We ran DFT (r2SCAN) on MgTcB4 (space group Cmmm, #65) and found that its net moment per formula unit is 0.00 μB.
We ran r²SCAN+rVV10 on Lu3Pd2 (space group I4/mmm, #139) and found that its magnetic moment is 0.00 μB/formula unit.
We ran HSE06+D3 on Sb2Te5O16F8 (space group P-1, #2) and found that its total spin moment is 0.00 μB per formula unit.
We ran DFT (r2SCAN) on NaTh2S3 (space group P6_3/mmc, #194) and found that its magnetic moment is 0.00 μB/formula unit.
When PdAu2O4 (space group Immm) is calculated with r²SCAN+rVV10, the total spin moment is 0.00 μB/formula unit.
We ran DFT (r2SCAN) on Yb2U7O3N6 (space group I4/mmm, #139) (remark: the magnetic order is undecided) and found that its total spin moment per formula unit is 0.00 μB.
When RaBa2Th3O9 (space group P-3m1, #164) is calculated with hybrid DFT (HSE06), the magnetic moment is 0.00 μB/formula unit.
When CePuBr5 (space group P21/m) is calculated with r²SCAN+rVV10, the magnetic moment is 7.0 μB/formula unit.
When Ag2ZnF5 (space group Cc, #9) is calculated with DFT (r2SCAN), the total spin moment is 1.00 μB per formula unit.
We ran r²SCAN+U on MnGeBO5 (space group P-1, #2) and found that its magnetic moment is 0.00 μB per formula unit.
We ran r²SCAN+D4 on HClO (space group R-3, #148) and found that its total spin moment is 0.00 μB per formula unit.
We ran DFT (r2SCAN) on Ni3Ga2Ge (space group P6/mmm, #191) and found that its net magnetic moment per formula unit is 0.00 μB.
We ran r²SCAN+rVV10 on beta-TeO3 and found that its total spin moment is 0.00 μB per formula unit.
We ran r²SCAN+rVV10 on Na2CeCl6 (space group R-3, #148) and found that its net moment per formula unit is 0.00 μB.
We ran vdW-DF-cx on HfTa2Te6 (space group P-31m, #162) and found that its total spin moment is 0.00 μB per formula unit.
We ran DFT (r2SCAN) on Al2B (space group R-3m, #166) and found that its magnetic moment per formula unit is 0.00 μB.
When LiGe3SbTe5 (space group R3m, #160) is calculated with DFT (r2SCAN), the magnetic moment per formula unit is 0.00 μB.
We ran r²SCAN+rVV10 on ZnGa2TeSe3 (space group P2/m, #10) and found that its total spin moment per formula unit is 0.00 μB.
When 1T-VCl2 is calculated with MS2 (remark: in its own antiferromagnetic order), the magnetic moment is 0.00 μB/formula unit.
We ran r²SCAN+rVV10 on Ti2Tc2O11 (space group R-3m, #166) and found that its net moment per formula unit is 0.00 μB.
We ran hybrid DFT (HSE06) on ZnS2 (space group Pa-3) and found that its total spin moment is 0.00 μB per formula unit.
When As4S5 (space group P21/m) is calculated with r²SCAN+rVV10, the total spin moment per formula unit is 0.00 μB.
When Gd2Sc2OsCl4 (space group C2/c) is calculated with DFT (r2SCAN), the total magnetic moment is 0.00 μB/formula unit.
When Cu2CoAl3 (space group P4/mmm, #123) is calculated with hybrid DFT (HSE06), the magnetic moment is 0.75 μB/formula unit.
We ran r²SCAN+rVV10 on CaSnF6 (space group Fm-3m) and found that its magnetic moment is 0.00 μB per formula unit.
When La5Sb4Te (space group Immm) is calculated with r²SCAN+rVV10, the magnetic moment is 0.00 μB/formula unit.
When pyrochlore Gd2Ge2O7 is calculated with DFT (r2SCAN), the total spin moment per formula unit is 0.00 μB.
We ran DFT (r2SCAN) on Ti5Ru8Ge3 (space group Pm-3m) and found that its magnetic moment is 0.00 μB/formula unit.
When Sr8PN3I4 (space group R-3m) is calculated with DFT (r2SCAN), the magnetic moment is 0.00 μB per formula unit.
When GeSiH6Br2 (space group Cm, #8) is calculated with r²SCAN+D4, the net magnetic moment per formula unit is 0.00 μB.
When La3MgBi5 (space group P6_3/mcm, #193) is calculated with DFT (PBEsol), the total magnetic moment is 0.00 μB/formula unit.
We ran DFT (r2SCAN) on ErIr3B2 (space group P6/mmm, #191) (remark: 4f moments left out) and found that its net moment is 0.00 μB per formula unit.